Calculated properties

1. NaCa2BiO (P4/mmm): DFT-PBEsol volume of the unit cell (5 atoms) 107.1 Å³